DFT results

With r²SCAN+rVV10, we obtain for the (0001) surface of Sb2Te3 (R-3m) a surface ionization potential (IP) of 4.9 eV.
Calculations on Rb2PbCd2Te4 (#12) with r²SCAN+rVV10 yield a conduction-band effective mass of 0.43 m_e.
Calculations on a Zn-on-Ta substitution in β-TaNO (1/8 substitution) with PBEsol (remark: doubtful) yield a theoretical maximum bandgap in the neighbourhood of the Fermi energy of 0.833 eV. Experiment gives undoped TaNO (P21/c) a band gap of 2.29 eV.
With r²SCAN+rVV10, we obtain for CsTl2YI6 (R3) an average volume per atom of 48 Å^3/atom.
With r²SCAN, we obtain for Sr3CaPd4P4 (#25) a Debye temperature from elastic constants of 306.9 K.
Calculations on GaSnON (#29) with r²SCAN+rVV10 yield a cV(298 K) of 0.353 J/g·K.
Calculations on a (010) slab of Ga3PAs2 (#36) (film thickness 10.2 Å) with BEEF-vdW (remark: doubtful: it includes the strain energy of another functional's geometry) yield a surface formation energy of 0.5 J m⁻².
Calculations on RbAgMoBr6 (#15) with r²SCAN+U+rVV10 yield a Rb 4p electron count per atom (filled states) of 6.0, an occupied Rb 4p band center relative to the valence band maximum of -9.69 eV, an Ag 4d electron count per atom (filled states) of 9.6, an occupied Ag 4d band center relative to the valence band maximum of -3.17 eV, a Mo 4d electron count per atom (filled states) of 4.6 and an occupied Mo 4d band center relative to the valence band maximum of -2.60 eV.
With HSE06, we obtain for a Ge vacancy complexed with an O interstitial defect in Ge a binding energy of the complex (> 0 is attractive) for V_{Ge}^{0} + O_{i}^{0} → (V_{Ge}-O_{i})^{0} of 1.52 eV, a binding energy of the complex (> 0 is attractive) for V_{Ge}^{-} + O_{i}^{0} → (V_{Ge}-O_{i})^{-} of 1.38 eV and a binding energy of the complex (> 0 is attractive) for V_{Ge}^{2-} + O_{i}^{0} → (V_{Ge}-O_{i})^{2-} of 1.14 eV.
With HSE06, we obtain for CaAgZnSi2 (#119) a stiffness matrix element C33 of 154.6 GPa, a stiffness matrix element C44 of 57.58 GPa, a Hill-averaged Poisson ratio of 0.236, a longitudinal wave velocity of the polycrystalline aggregate of 5.475 km s⁻¹, a S-wave velocity of the polycrystalline material of 3.219 km s⁻¹ and a Debye temperature from elastic constants of 400.4 K.
Calculations on MgAuGa3 (P21/m) with r²SCAN yield a L* (CIELAB colour) of 90, a colour parameter a* of 0.00, a CIE b* of -1 and a chroma in the CIE L*a*b* colour space of 1.
Calculations on EuLaZn3In (#156) with HSE06 (remark: without LO-TO splitting) yield a highest-frequency Γ mode without LO–TO splitting of 173 1/cm.
Calculations on LaPt (#62) with r²SCAN yield an interband contribution to ε2 at 0.5 eV of 62, an interband contribution to ε2 at 0.75 eV of 49, an interband contribution to ε2 at 1 eV of 28, an interband contribution to ε2 at 1.25 eV of 17, an interband contribution to ε2 at 1.5 eV of 13 and an interband contribution to ε2 at 2 eV of 12.
With r²SCAN, we obtain for Y6GeTe2S3 (#12) a Ge-site Vzz of -1.00 ×10²¹ V/m², an EFG asymmetry parameter η at the Ge site of 0.57, an abs(CQ) for Ge of 4.73 MHz, a highest pure quadrupole resonance frequency of germanium of 0.768 MHz, a Te-site Vzz of 4.35 ×10²¹ V/m² and an EFG asymmetry parameter η at the Te site of 0.00.
With r²SCAN, we obtain for a-As0.18Sb0.27Se0.55 (remark: a learned potential made the glass) a static dielectric constant ε0 of 22.221.
Calculations on LaOBr (#129) with LDA+SOC yield a lowest Γ-point phonon frequency excluding acoustic modes (imaginary reported as negative) of 99.46 1/cm.